Simulation summary

Q: What does self-consistent phonons (a learned potential corrected by r2SCAN, on DFT's structure as the potential relaxed it when warm) give for Ba3SrO4 in No. 221 (temperature: 300)?
A: The static ω_min in the supercell (SCPH, r2SCAN-corrected ML potential, T = 300 K) is 40 cm^-1, the lowest static phonon frequency among unit-cell-doubling modes at 300 K from SCPH using an r²SCAN-corrected interatomic potential is 60 cm^-1, the static SCPH frequency of the lowest zone-center optical mode at 300 K using an r2SCAN-corrected MLIP is 50 cm^-1, the static frequency of the lowest zone-center optical phonon, if polar, at 300 K (SCPH, r2SCAN-corrected potential) is 50 cm^-1, the lattice anharmonicity σ for thermal plus zero-point displacements at 300 K by SCPH with an r2SCAN-corrected machine-learning force field is 0.36 and the equilibrium volume at 300 K (SCPH, r2SCAN-corrected MLIP) is 20.66 Å³ per atom.